Simulation summary

* orthorhombic In4SbBi3 (No. 51): WC unit cell volume 471.4 Å³, number of atoms in the cell 16
* hexagonal AlNaSiO4 (No. 173): PBE unit cell volume 202.6 Å³, number of formula units Z 2, volume per atom 14.47 Å³
* Rb2PdBr4 (P4/mmm): r²SCAN+rVV10 conventional cell volume 251.4 Å³, number of atoms in the cell 7, volume per atom 35.92 Å³
* monoclinic Pt2TaSe5Te (No. 8): rev-vdW-DF2 cell volume V 402.4 Å³, number of formula units Z 2, volume per atom 22.36 Å³
* rhombohedral SnMg4BaAs2 (No. 166): vdW-DF-cx volume of the unit cell (hexagonal axes) 631.7 Å³, number of atoms in the cell 24
* LaScO3 (P21/m): PBEsol unit cell volume (Z = 2) 155.8 Å³, volume per atom 15.58 Å³
* chalcopyrite AlCuTe2: optB86b-vdW+U unit-cell volume (16 atoms) 443.2 Å³, volume per atom 27.70 Å³
* orthorhombic VAgRb2S4 (No. 70): r²SCAN0 unit cell volume 1830 Å³, number of atoms in the cell 64
* trigonal Hf3CN2 (No. 164): PET-OMAD-S (machine-learned potential) unit-cell volume 70.03 Å³, number of atoms in the cell 6
* monoclinic BiSb3Se6 (No. 11): r²SCAN+rVV10 volume of the conventional unit cell (20 atoms) 568.2 Å³
* monoclinic Ti8Cs3O16 (No. 12): r²SCAN unit-cell volume (Z = 2) 807.8 Å³
* Mg2HgSe3 (Cc): r²SCAN+rVV10 unit cell volume 646.6 Å³, number of formula units Z 4, volume per atom 26.94 Å³
* tetragonal BiSn2La (No. 123): r²SCAN+rVV10 cell volume V 114.2 Å³, number of formula units Z 1
* ZnTiNb2O8 (P2): r²SCAN+rVV10 conventional cell volume 131.4 Å³, number of atoms in the cell 12
* orthorhombic W5NbMo2 (No. 65): optPBE-vdW volume of the conventional unit cell 523.9 Å³, number of formula units Z 4
* gypsum (CaSO4·2H2O): r²SCAN+D3 conventional cell volume 479.5 Å³, number of atoms in the cell 48, volume per atom 9.990 Å³